DFT results

tantalum diantimonide in C2/m, #12 was studied in optB86b-vdW, where its total magnetic moment equals 0.00 μB/formula unit. vanadium dioxide fluoride in Cmm2, #35 was studied in r²SCAN+U, where its total magnetic moment equals 0.00 μB/formula unit. BiHfNb3S in P4mm, #99 was studied in r2SCAN, where its total magnetic moment equals 0.00 μB/formula unit. HgSe2Zn in C2/c, #15 was studied in r2SCAN, where its total magnetic moment equals 0.00 μB/formula unit. Fe2OsAl in Imma was studied in r2SCAN, where its total magnetic moment equals 5.89 μB/formula unit. AgScSe2 in P3m1, #156 was studied in r2SCAN, where its total magnetic moment equals 0.00 μB/formula unit. Within r2SCAN, Rb2CdF4 in I4/mmm is found to have a total magnetic moment of 0.00 μB/formula unit. Within r2SCAN, Ba2O6SrTe in R-3, #148 is found to have a total magnetic moment of 0.00 μB/formula unit.